Simulation summary

Crystal	Symmetry	Theory	Result
cubic RuGaGe	F-43m, No. 216	DFT-PBEsol	conventional cell volume (12 atoms) 198.7 Å³
tetragonal silicon disulfide	I-42d, No. 122	DFT-PBEsol	conventional cell volume 259.8 Å³; number of formula units Z 4
gamma-CuBr	F-43m	GFN1-xTB (tight binding)	conventional cell volume 196.0 Å³; number of atoms in the cell 8
orthorhombic Ga6PAs5	C222, No. 21	DFT-r2SCAN	conventional cell volume (24 atoms) 535.3 Å³
tetragonal TiTa3Co8	P-4m2, No. 115	MACE-MPA-0 (machine-learned potential)	conventional cell volume 152.0 Å³; number of formula units Z 1
monoclinic GaNbO4 (gallium niobate)	P2/c, No. 13	r2SCAN+D3(BJ)-ATM	conventional cell volume 126.6 Å³; number of atoms in the cell 12
tetragonal CdHgMn2S4	I-42m, No. 121	DFT-r2SCAN	conventional cell volume (16 atoms) 381.6 Å³; volume per atom 23.85 Å³
orthorhombic Ca2Ni9Ga	Cmmm, No. 65	DFT-r2SCAN	conventional cell volume (Z = 2) 327.1 Å³
Ca4Au4BiSb3	P-43m	DFT-HSE06	conventional cell volume 315.0 Å³; number of formula units Z 1
Cu4ZnCdGe2S2Se6	Cm	DFT-PBEsol	conventional cell volume 679.1 Å³; number of formula units Z 2
CaHfNb2B8	Immm	PET-OMat-S (machine-learned potential)	conventional cell volume 239.6 Å³; number of atoms in the cell 24
cubic CaGa2O4 (calcium gallate)	Fd-3m, No. 227	PET-MAD-S 1.6 (machine-learned potential)	conventional cell volume 656.0 Å³; number of atoms in the cell 56; volume per atom 11.72 Å³
monoclinic Rb4GeSiS6	Cm, No. 8	r2SCAN+rVV10	conventional cell volume 707.8 Å³; number of atoms in the cell 24
tetragonal RuAgCo2Al4	I4/mmm, No. 139	BEEF-vdW	conventional cell volume 212.4 Å³; number of formula units Z 2; volume per atom 13.27 Å³
rhombohedral CaZn3V2O8	R-3m, No. 166	SOGGA	conventional cell volume (hexagonal axes, 42 atoms) 465.2 Å³
trigonal TaNbCN	P3m1, No. 156	DFT-PBEsol	conventional cell volume (4 atoms) 43.74 Å³